First-principles data

With r2SCAN+rVV10 with HSE06 band edges, we obtain for the orthorhombic Bi₂MoO₆(120)/monoclinic ScAl₃N₄(010) [wurtzite (11-20)] heterojunction a VBO (Bi₂MoO₆ relative to ScAl₃N₄) of -1.44 eV and a CBO (Bi₂MoO₆ relative to ScAl₃N₄) of -3.44 eV.